Simulation summary

B2 USb was studied in r2SCAN+rVV10, where its U 6d orbital occupancy per atom equals 2.6, its U 5f orbital occupancy per atom equals 3.0, its U 5f-band center vs. EF (occupied states) equals -0.64 eV, its Sb 5s orbital occupancy per atom equals 1.4, its Sb 5s-band center vs. EF (occupied states) equals -9.32 eV and its Sb 5p orbital occupancy per atom equals 3.2.

Within revTPSS, the oxygen interstitial (O(i)) in Sc4SiS3 in I4/mmm is found to have a binding energy of a single interstitial O atom of 2.63 eV, a ΔV on adding one O atom of 9.2 Å^3 and a net spin moment change of the simulation cell after inserting one oxygen atom of 0.00 μ_B.

The (11-20) surface of Au3ZnSn3 in R-3 (7.9 Å film) was studied in r2SCAN+SOC, where its workfunction equals 4.38 eV.

Within r²SCAN, Sr3Al2Si3 in Cmcm is found to have a real relative permittivity (n² − k²) at 633 nm of 7.3 and an ε2 at 633 nm of 13.

2H-AgGaO2 in P63/mmc (at 300 K) was studied in r²SCAN, where its Λ_median of heat-carrying phonons equals 47 nm, its median group velocity of heat-carrying phonons equals 3.6 km/s and its median lifetime of heat-carrying phonons equals 13 ps.

Sc6AgAl3 in P21/m was studied in r²SCAN, where its E_form equals -0.34 eV atom⁻¹.

Na3CdIn3Cl8 in R-3m was studied in r2SCAN+rVV10, where its mn* parallel to the (001) plane equals 0.57 mₑ and its electron effective mass along the c axis equals 0.74 mₑ.

Within r²SCAN, orthorhombic perovskite CaCoO3(021) is found to have a surface formation energy of 1.02 J m⁻².

Eu3Pd4As4 in Pmmm was studied in r²SCAN, where its elastic constant C11 equals 119 GPa, its elastic constant C12 equals 51.3 GPa, its elastic constant C13 equals 53.2 GPa, its elastic constant C22 equals 160 GPa, its elastic constant C23 equals 86.3 GPa and its elastic constant C33 equals 173 GPa.

Within PET-OMAD-S (machine-learned potential), TaNbCuAl3 in R3m is found to have an E_form of -0.37 eV atom⁻¹.

The (10-1) surface of BeSnAsP in Cc was studied in r²SCAN, where its surface formation energy equals 0.95 J m⁻².

Within HSE06, Ba2SrSO6 in Fm-3m (1.5 GPa) is found to have a calculated lowest direct band-gap energy E_dir of 5.531 eV.

Within r²SCAN, Y2Ru2Zn3 in C2/m is found to have a plasma energy of 3.29 eV, a vF,rms of 3.41 ×10⁵ m/s, a product of electrical resistivity ρ and carrier mean free path λ of 17.1 ×10⁻¹⁶ Ω m², a smallest intraband plasma frequency of 2.83 eV, an ωp,max of 3.50 eV and a resistivity × MFP along the best axis of 15.4 ×10⁻¹⁶ Ω m².

TeCl4 in C2/c was studied in B3LYP (remark: it relaxed far from the starting structure), where its calculated direct gap Eg^dir equals 4.63 eV.

HfTiO4 in P2/c was studied in r²SCAN (remark: without LO-TO splitting), where its highest optical phonon frequency at Γ equals 792 cm⁻¹.

NiP4 in C2/c was studied in r²SCAN, where its atomic volume equals 15.4 Å3/atom.

Within r2SCAN with HSE06 band edges, copper on the zinc site (Cu(Zn)) in kesterite Cu2ZnSnSe4 in I-4 (growth conditions giving the lowest defect formation energy) is found to have a formation energy ΔEf with the Fermi level at the center of the bandgap of 0.22 eV.

Within r²SCAN, the P 2p core level of TiCu2P in I4_1/amd (reference: CoP, in space group 62) is found to have a core-electron binding energy (CEBE) measured from the Fermi level of 128.93 eV, a BE shift of -0.57 eV, an initial-state core-level shift of -0.78 eV and a final-state contribution to the core-level shift of 0.21 eV.

Li3Pb2PaSe6 in C2/m was studied in r2SCAN+rVV10, where its conduction-band density-of-states effective mass equals 22 mₑ, its conduction band effective density of states Nc at room temperature equals 2.6e+21 cm^-3, its energy separation to the next conduction band equals 0.12 eV, its mh equals 0.48 mₑ, its effective hole mass for density of states calculations equals 0.61 mₑ and its valence band effective density of states Nv at room temperature equals 1.2e+19 cm^-3.

Interstitial S in Sc2S3 in C2/m (in the growth that favours it most) was studied in r2SCAN with HSE06 band edges, where its formation energy ΔEf with the Fermi level at the center of the bandgap equals 1.30 eV.

CaIrPtSi2 in P4/nmm was studied in r²SCAN, where its elastic constant C11 equals 243 GPa, its elastic constant C12 equals 111 GPa, its elastic constant C13 equals 114 GPa, its elastic constant C33 equals 218 GPa, its elastic constant C44 equals 64.1 GPa and its elastic constant C66 equals 81.5 GPa.

HfVNi4 in Pmmn was studied in mTASK, where its D(E) averaged from about 0.4 eV below to about 0.4 eV above EF equals 0.607 states/eV per atom.

Within r²SCAN, MoFeB2 in Amm2 is found to have a G of 173 GPa, a Young's modulus E of 427 GPa, a ν of 0.24, a ρ_calc of 7.68 g/cc, an inverse volume compressibility of 268 GPa and a universal anisotropy of 0.23.

Be2Si2PSb3 in C2 was studied in MACE-MPA-0 (machine-learned potential), where its E_form equals 0.01 eV atom⁻¹.

Sr3PaV2O9 in P1 was studied in r2SCAN+U, where its V–O nearest-neighbor distance equals 1.81 Å, its Pa–O nearest-neighbor distance equals 2.12 Å and its Sr–O nearest-neighbor distance equals 2.56 Å.

Within r2SCAN+rVV10, La2InBi4 in P-4m2 is found to have a CIELAB lightness L* of 77, a colour parameter a* of -1, a CIELAB b* (+ yellow, − blue) of 0.00 and a CIE 1976 a,b chroma of 1.

Within HSE06, the carbon–lutetium complex (C(O)–Lu(Hf)) in monoclinic HfO2 (remark: the host may rearrange around C_O–Lu_Hf(+5); C_O–Lu_Hf(+5) may not be converged) is found to have a trap level Et − Ev (+5/+3) of 2.28 eV and a trap depth Ec − Et (+5/+3) of 3.41 eV.

Within r²SCAN, La2BC in P4_2/m (remark: the magnetic order is undecided) is found to have a net magnetization of 0.03 Bohr magnetons per atom.

NiPd2Zn9 in P-1 was studied in r²SCAN, where its N_3d(EF) of Ni in states/(eV·Ni atom) equals 0.54, its N_4d(EF) of Pd in states/(eV·Pd atom) equals 0.16 and its N_3d(EF) of Zn in states/(eV·Zn atom) equals 0.006.

AcH2I in P-3m1 was studied in HSE06, where its calculated Eg (1L) equals 3.65 eV.

Within r2SCAN shifted to the HSE06 gap, Pd2As2O7 in C2/m is found to have a long-wavelength refractive index of 2.04, a high-frequency dielectric constant of 4.14, a refractive index n (λ = 589 nm) of 2.14, a birefringence in the long-wavelength limit of 0.325, a birefringence at a wavelength of 589 nm of 0.396 and a direct absorption onset at α = 1 μm⁻¹ of 2.93 eV.

Ba2MgB6O12 in R-3 was studied in r²SCAN, where its ρ_calc equals 3.84 g/cc, its formation energy with respect to competing phases equals -4 meV/atom and its cohesive energy equals 6.53 eV atom⁻¹.